Simulation summary

With DFT (r2SCAN), we obtain for the (321) surface of W4Mo in I4/m a surface energy of 3.74 J/m².

Calculations on hexagonal Ca3InN3 (0001) in P63/m (slab thickness = 10.0 Å) with DFT-PBEsol yield a surface energy of 0.61 J/m².

With DFT (r2SCAN), we obtain for hexagonal LaMgZn (10-10) in P-62m (La-terminated, with Zn beneath) a surface energy of 1.06 J/m².

With DFT (r2SCAN), we obtain for orthorhombic TiGe (001) in Pnma a surface energy of 1.33 J/m².

With r²SCAN+U, we obtain for monoclinic Rb5Cu5O8(O2)2 (10-1) in C2/m a surface energy of 0.19 J/m².

Calculations on tetragonal NaBaHfSbO6 (114) in P42/mmc with DFT (r2SCAN) yield a surface energy of 1.90 J/m².

With DFT (r2SCAN), we obtain for triclinic PdCu47Ge6 (1-11) in P1 a surface energy of 1.40 J/m².

Calculations on tetragonal lead titanium oxide (100) in P4mm with DFT (r2SCAN) yield a surface energy of 0.82 J/m².

With r²SCAN+rVV10, we obtain for the (0001) surface of In2Sb2B3N3Te6 in P3 a surface energy of 0.14 J/m².

With DFT (r2SCAN), we obtain for orthorhombic Mg2Ir2Ge (101) in Immm (terminated by half a plane of Ge, with Mg beneath) a surface energy of 1.45 J/m².

With r²SCAN+U, we obtain for the (-111) surface of FeNbF6 in P-1 (ending in F over 2 F) a surface energy of 0.27 J/m².

Calculations on the (01-12) surface of Ra2Ba4Au3Sb3 in P-3m1 with r²SCAN+rVV10 yield a surface energy of 0.61 J/m².

Calculations on tetragonal VMn7Co4Zn2Ga2 (110) in P-42m with DFT (r2SCAN) yield a surface energy of 1.94 J/m².

With r²SCAN+rVV10, we obtain for monoclinic PbBi2Te4 (11-1) in C2/c a surface energy of 0.34 J/m².

Calculations on kappa-phase Hf9Mo4Si (21-30) with DFT (r2SCAN) yield a surface energy of 2.29 J/m².

With DFT (r2SCAN), we obtain for half-Heusler zirconium nickel tin (331) (nonmagnetic calculation) (remark: may be polar) a surface energy of 2.08 J/m².